- KMo2O2(PO4)(P2O7) [C2/c]: HSE06 high-frequency dielectric constant 2.76, index of refraction 1.66, optical anisotropy Δn 0.056, normal-incidence reflectivity from ε∞ 0.062, electronic polarizability αe 24.0 Å³ per formula unit